We ran r²SCAN on MgO (space group Fm-3m) and found that its volume of the conventional unit cell (Z = 4) is 74.32 Å³ and its volume per atom is 9.290 Å³.